DFT results

Crystal  Space group  Functional  Result
inverse perovskite Ca3PbO  -  HSE06  unit cell volume 114.0 Å³; number of formula units Z 1
NaAgCl2  No. 123  PBE  unit cell volume (4 atoms) 91.12 Å³
SbBrCl2  No. 11  r2SCAN+rVV10  unit cell volume (8 atoms) 245.3 Å³
Fe9Rh3B4  Pm  r2SCAN  unit cell volume (16 atoms) 168.2 Å³; volume per atom 10.51 Å³